| Compound | Symmetry | Case | Method | W_adh with a sapphire (0001) substrate from r²SCAN [J m-2] |
|---|---|---|---|---|
| B2 HfRu | Pm-3m, #221 | partner: sapphire(0001) | DFT-r2SCAN | 3.07 |